BaCaLa2Rh (space group P4/mmm); r2SCAN meta-GGA; unscreened plasma energy of free electrons: 2.53 eV; least unscreened plasma energy over polarisations: 2.24 eV; lowest plasmon: 9.53 eV; plasmonic quality −ε1/ε2 at 633 nm: 0.10; sunlight absorbed by an opaque piece: 45 %; daylight through a 10 nm film: 32 %